Calculated properties

When MgPtMoO6 (P2_1/m, monoclinic) is calculated with r2SCAN, the net magnetic moment is 0.00 μB/formula unit.
We ran HSEsol on CsTlCa2Br6 (Fm-3m, cubic) and found that its magnetic moment is 0.00 μB per formula unit.
When Rb2U3O8(IO3)4 (P-1, triclinic) is calculated with r2SCAN, the magnetic moment is 0.00 μB/formula unit.
We ran r2SCAN on Mg16Ti15OsO48 (R3, rhombohedral) (remark: the magnetic order is undecided) and found that its total spin moment is 2.00 μB per formula unit.